Computed values

Formula	Space group	System	Theory	Remark	Result
Ca2ThS4	Cmmm, no. 65	-3% strain applied along the [001] axis	r2SCAN+D3(BJ)-ATM	-	lowest zone-centre optic mode frequency (negative when imaginary) 63.08 cm-1; direction-averaged optical dielectric constant 4.595; long-wavelength index of refraction (isotropic average) 2.144
HfTa3Zr4	Cmmm, no. 65	-	MACE-MPA-0 (machine-learned potential)	-	lowest zone-centre optic mode frequency (negative when imaginary) -39.65 cm-1
TiNiCuAl	F-43m, no. 216	at 4 gigapascals	PET-OMAD-S (machine-learned potential)	-	lowest zone-centre optic mode frequency (negative when imaginary) 132.9 cm-1
HfZr2Ni	P4/mmm, no. 123	-	DFT (PBEsol)	-	lowest zone-centre optic mode frequency (negative when imaginary) 99.53 cm-1
MnSnF6	P-1, no. 2	-	MACE-MPA-0 (machine-learned potential)	not the ground state	lowest zone-centre optic mode frequency (negative when imaginary) 61.71 cm-1
AgPbAsO4	P-1	-	DFT (PBEsol)	-	lowest zone-centre optic mode frequency (negative when imaginary) 46.19 cm-1; direction-averaged optical dielectric constant 5.022; long-wavelength index of refraction (isotropic average) 2.241
Li2AlGaI8	C2, no. 5	uniaxial [001] strain of +1.5%, laterally clamped	DFT (PBEsol)	-	lowest zone-centre optic mode frequency (negative when imaginary) 21.50 cm-1; direction-averaged optical dielectric constant 3.737; long-wavelength index of refraction (isotropic average) 1.933
TiWAl	Cmcm, no. 63	-	HSE06 hybrid DFT	-	lowest zone-centre optic mode frequency (negative when imaginary) 101.2 cm-1
Li2Nb2Se3S	P3m1, no. 156	-	DFT-LDA	-	lowest zone-centre optic mode frequency (negative when imaginary) 51.82 cm-1
Cd2MgZn3Se6	P1	-	r2SCAN meta-GGA	-	lowest zone-centre optic mode frequency (negative when imaginary) 43.80 cm-1; direction-averaged optical dielectric constant 6.020; long-wavelength index of refraction (isotropic average) 2.454
KInO2	P63/mmc, no. 194	-	MACE-MPA-0 (machine-learned potential)	-	lowest zone-centre optic mode frequency (negative when imaginary) 47.80 cm-1
AuAsTe4	C2/m, no. 12	-0.75% strain applied along the [100] axis	MACE-MPA-0 (machine-learned potential)	-	lowest zone-centre optic mode frequency (negative when imaginary) -30.24 cm-1
ordered In0.75Ga0.25Sb	Amm2, no. 38	-	r2SCAN meta-GGA	-	lowest zone-centre optic mode frequency (negative when imaginary) 33.43 cm-1; Tr(κL)/3 at room temperature 11.82 W/m·K; average lattice thermal conductivity of the isotopically pure crystal at room temperature 11.90 W/m·K
D022 TaNi3	I4/mmm, no. 139	(100) biaxial strain, ε = +1.2%	DFT (PBEsol)	-	lowest zone-centre optic mode frequency (negative when imaginary) 159.6 cm-1
GaCl2I	C2/m	at 3 GPa	HSE06+D3	-	lowest zone-centre optic mode frequency (negative when imaginary) 27.93 cm-1
W3SiGe5	C2	+1.8% shear strain between [001] and [010]	DFT (PBEsol)	-	lowest zone-centre optic mode frequency (negative when imaginary) 113.9 cm-1
TaO	R-3m	at 8 GPa	HISS	-	lowest zone-centre optic mode frequency (negative when imaginary) 258.3 cm-1
In3AlSb2As2	C2	at 2 GPa	SevenNet-l3i5 (machine-learned potential)	-	lowest zone-centre optic mode frequency (negative when imaginary) 43.83 cm-1
Ga2AlBAs4	P-42m, no. 111	-	DFT (PBEsol)	-	lowest zone-centre optic mode frequency (negative when imaginary) 79.01 cm-1
Sr2IrRhN2	Pmmm	-	MACE-MPA-0 (machine-learned potential)	-	lowest zone-centre optic mode frequency (negative when imaginary) 46.63 cm-1
HgSe	R3m	-	r2SCAN meta-GGA	-	lowest zone-centre optic mode frequency (negative when imaginary) 15.09 cm-1
ordered Hf0.2Zr0.8	Immm, no. 71	(010) biaxial strain, ε = -2%	HSE06 hybrid DFT	-	lowest zone-centre optic mode frequency (negative when imaginary) 52.92 cm-1
Ba2MoO5	I4mm, no. 107	-	MACE-MPA-0+D3(BJ) (machine-learned potential)	-	lowest zone-centre optic mode frequency (negative when imaginary) 56.58 cm-1
aluminium monosulfide (AlS)	P63/mmc, no. 194	at 1.5 gigapascals	HSE06+D3	-	lowest zone-centre optic mode frequency (negative when imaginary) 28.25 cm-1
TaW4	R-3m, no. 166	-	EAM (force field)	-	lowest zone-centre optic mode frequency (negative when imaginary) 138.1 cm-1
InAl3N3As	P3m1, no. 156	-	r2SCAN meta-GGA	-	lowest zone-centre optic mode frequency (negative when imaginary) 81.68 cm-1
Zr6CN5	R32, no. 155	-	DFT (PBEsol)	-	lowest zone-centre optic mode frequency (negative when imaginary) 85.05 cm-1; phonon-limited basal-plane resistivity at room temperature 84.34 uOhm cm; phonon-limited resistivity along the c axis at room temperature 54.84 uOhm cm; electron-phonon coupling parameter 0.952; 300 K electron mean free path 1.711 nm
HfAl2Mn3	P4/mmm, no. 123	shear strain of +5.4% between the [100] and [001] directions	DFT (PBEsol)	-	lowest zone-centre optic mode frequency (negative when imaginary) 119.0 cm-1
TiRh2Li	P4/mmm, no. 123	-	PET-MAD-S 1.6 (machine-learned potential)	-	lowest zone-centre optic mode frequency (negative when imaginary) 125.3 cm-1
Ti3Ir2Ga3	P-62m, no. 189	-	HSE06 hybrid DFT	-	lowest zone-centre optic mode frequency (negative when imaginary) 106.3 cm-1
TaCu2	I4/mmm	-	DFT (PBEsol)	-	lowest zone-centre optic mode frequency (negative when imaginary) 141.7 cm-1
Cs2RbAsF6	Fm-3m, no. 225	-	WC	-	lowest zone-centre optic mode frequency (negative when imaginary) -65.09 cm-1